| crystal | space group | theory | result |
|---|---|---|---|
| Lu2SiAt2 | R-3m | hybrid DFT (HSE06) | calculated least direct gap 1.05 eV; calculated band gap with spin-orbit coupling 0.00 eV |
| barium indium plutonium oxide (Ba4InPu3O12) | P-1 | r2SCAN+U | energy above hull 19 meV/atom; density 8.08 g/cm³ |